{"compound": "SnBi12O20", "space_group": "I23", "system": "F substitutional on O, Wyckoff position 8c at (0.39, 0.39, 0.39), growth conditions giving the defect its lowest formation energy", "method": "r2SCAN with HSE06 band edges", "defect formation energy at mid-gap [eV]": -0.14}
{"compound": "huanzalaite (magnesium tungstate)", "system": "Ce substitutional on Mg, defect formation energy minimized over growth conditions", "method": "r2SCAN with HSE06 band edges", "remark": "further charges may be stable", "defect formation energy at mid-gap [eV]": -0.43}
{"compound": "tellurite (tellurium dioxide)", "system": "F substitutional on O, Wyckoff position 8c at (0.21, 0.08, 0.67), growth conditions giving the defect its lowest formation energy", "method": "r2SCAN+rVV10 with HSE06 band edges", "defect formation energy at mid-gap [eV]": 0.27}
{"compound": "inverse perovskite SnCa3O", "system": "O vacancy, defect formation energy minimized over growth conditions", "method": "r2SCAN with HSE06 band edges", "remark": "further charges may be stable", "defect formation energy at mid-gap [eV]": 0.38}
{"compound": "CaH2P2O7", "space_group": "C2/c", "system": "F on O's site, site 8f at 0.09 0.24 0.6, in the growth that favours it most", "method": "r2SCAN with HSE06 band edges", "defect formation energy at mid-gap [eV]": 1.33}
{"compound": "Ba2WO3F4", "space_group": "Cc", "system": "F vacancy, site 4a at 0.32 0.46 0.06, in the growth that favours it most", "method": "r2SCAN with HSE06 band edges", "remark": "further charges may be stable", "defect formation energy at mid-gap [eV]": -1.05}
{"compound": "C6H4Ag2N8", "space_group": "Pna2_1", "system": "N vacancy, Wyckoff 4a, (x, y, z) = (0.15, 0.28, 0.47), μi fixed by the compound's decomposition products", "method": "r2SCAN+rVV10 with HSE06 band edges", "remark": "further charges may be stable; Its formation energy is below zero at every Fermi level, so either the crystal takes up this defect in bulk, or a competing phase that would limit it isn't listed", "defect formation energy at mid-gap [eV]": -1.14}
{"compound": "IrY3O6", "space_group": "R-3", "system": "Zr substitutional on Y, defect formation energy minimized over growth conditions", "method": "r2SCAN with HSE06 band edges", "remark": "further charges may be stable", "defect formation energy at mid-gap [eV]": 2.11}
{"compound": "Y4C7", "space_group": "P2_1/c", "system": "Al substitutional on C, Wyckoff 2a (0, 0, 0), at the chemical potential limit that most favors the defect", "method": "r2SCAN with HSE06 band edges", "remark": "further charges may be stable", "defect formation energy at mid-gap [eV]": 2.48}
{"compound": "CsOH·3H2O", "space_group": "P21/c", "system": "interstitial Cu, in the growth that favours it most", "method": "r2SCAN+rVV10 with HSE06 band edges", "remark": "further charges may be stable", "defect formation energy at mid-gap [eV]": 1.49}
{"compound": "SrIn2Se4", "space_group": "Fddd", "system": "Mg on In's site, site 32h at 0.09 0.0 0.95, in the growth that favours it most", "method": "r2SCAN+rVV10 with HSE06 band edges", "remark": "further charges may be stable", "defect formation energy at mid-gap [eV]": 0.37}
{"compound": "olivine-type Mg2SiS4", "system": "Li substitutional on Mg, Wyckoff position 4c at (0.23, 0.25, 0.49), growth conditions giving the defect its lowest formation energy", "method": "r2SCAN with HSE06 band edges", "defect formation energy at mid-gap [eV]": -0.23}
{"compound": "HoAsO4", "space_group": "I41/amd", "system": "interstitial H, in the growth that favours it most", "method": "r2SCAN with HSE06 band edges", "defect formation energy at mid-gap [eV]": 0.86}
{"compound": "BaAgSeF", "space_group": "P4/nmm", "system": "N on Se's site, in the growth that favours it most", "method": "r2SCAN with HSE06 band edges", "defect formation energy at mid-gap [eV]": 4.71}
{"compound": "PtGeSe", "space_group": "Pca2_1", "system": "Sb substitutional on Se, defect formation energy minimized over growth conditions", "method": "r2SCAN with HSE06 band edges", "defect formation energy at mid-gap [eV]": 0.87}
{"compound": "YBS3O12", "space_group": "C2/c", "system": "F substitutional on O, Wyckoff position 8f (0.02, 0.11, 0.12), at the chemical potential limit most favorable to the defect", "method": "r2SCAN with HSE06 band edges", "defect formation energy at mid-gap [eV]": 1.06}